Calculated properties

As1 Ru6 V5 in Immm / DFT-r2SCAN / bulk modulus 254 GPa
Bi1 In2 Lu1 Te4 in P2/m, using the LaIn₂BiTe₄ cell parameters / PET-OMat-S (machine-learned potential) / bulk modulus 21 GPa
Cl3 Li1 Rb2 in Cmcm / r²SCAN+rVV10 / bulk modulus 23 GPa
ordered SrMg₀.₅Zn₀.₅ in P4mm / DFT-HSE06 / bulk modulus 19 GPa
Mn2 Ni1 O24 P6 V3 in R3 / r²SCAN+U / bulk modulus 136 GPa
Ge1 Ir4 Ti1 Zn2 in P4/mmm / DFT-r2SCAN / bulk modulus 243 GPa
Ag3As2O6 in P63/mcm / DFT-r2SCAN / bulk modulus 123 GPa
Al2 Cu2 Pd3 Pt1 in Fmm2 / PET-OMAD-S (machine-learned potential) / bulk modulus 175 GPa
Co1 Fe1 Y1 in P-6m2 / DFT-r2SCAN / bulk modulus 108 GPa
Ba1 Hf1 O8 V2 in P-3m1 / PET-OMat-S (machine-learned potential) / bulk modulus 63 GPa
Ba2 Mn1 O6 Zr1 in Fm-3m / r²SCAN+U / bulk modulus 170 GPa
Li3 Ni7 O11 Ti1 in P1 / DFT-r2SCAN / bulk modulus 175 GPa
Cs3 F7 Ge1 in P4/mbm / DFT-r2SCAN / bulk modulus 26 GPa
ordered Cd₀.₂Hg₀.₈S₀.₆Te₀.₄ in Cm / Stillinger-Weber (force field) / bulk modulus 56 GPa
Hf2 Sc1 in C2/c / DFT-r2SCAN / bulk modulus 90 GPa
Zr3NiIr2Al3 in P-62m / DFT-r2SCAN / bulk modulus 167 GPa